Calculated properties

When AgScSi2O6 (C2/c, No. 15) (at a temperature of 300 K) is calculated with r2SCAN, the median group velocity vg of the heat carriers in the direction of maximum thermal conductivity is 2.1 km s⁻¹ and the median relaxation time of heat-carrying phonons along the highest-κ direction is 1.1 ps.